With DFT (PBE), we obtain for Rb3TaTe4 (Cmc21) a volume of the conventional unit cell (Z = 4) of 1452 Å³. With HSE06+D3, we obtain for SiSeS (Pm, No. 6) a unit cell volume (12 atoms) of 338.3 Å³. With DFT (PBEsol), we obtain for LaTaN2S (P4mm, No. 99) a cell volume V (5 atoms) of 87.67 Å³. With DFT (r2SCAN), we obtain for CoZr7O16 (P1) a volume of the unit cell (24 atoms) of 276.2 Å³. Calculations on YMnFeB2 (I-4m2, No. 119) with DFT (r2SCAN) yield a unit cell volume (10 atoms) of 123.3 Å³ and a volume per atom of 12.33 Å³. Calculations on Er3O4Br (Cmcm, No. 63) with DFT (PBE) yield a cell volume V of 497.9 Å³ and a number of atoms in the cell of 32. Calculations on Ba2InTaO6 (Fm-3m) with DFT (r2SCAN) yield a volume of the conventional unit cell of 574.7 Å³ and a number of formula units Z of 4. With PET-OMat-S+D3(BJ) (machine-learned potential), we obtain for demicheleite-(Br) (bismuth thiobromide) a cell volume V of 322.0 Å³, a number of formula units Z of 4 and a volume per atom of 26.83 Å³.